Calculated properties

Q: What does DFT-r2SCAN give for CrNNb (P4/nmm, no. 129) (+1% uniaxial strain along [001])?
A: The lowest optical phonon at the zone centre (negative if imaginary) is 140.8 cm⁻¹.

Task: estimate the DFT-HSE06 result for LiPd2Sn (Fm-3m).
Answer: lowest optical phonon at the zone centre (negative if imaginary) 114.4 cm⁻¹